Computed values

With r2SCAN+rVV10, we obtain for BaAgScTe$_{3}$ (Cmcm) a rms displacement at 298 K (Ag, a) of 0.148 Å, a rms displacement at 298 K (Ag, b) of 0.135 Å, a rms displacement at 298 K (Ag, c) of 0.132 Å, a rms displacement at 298 K (Ba, a) of 0.100 Å, a rms displacement at 298 K (Ba, b) of 0.122 Å and a rms displacement at 298 K (Ba, c) of 0.131 Å.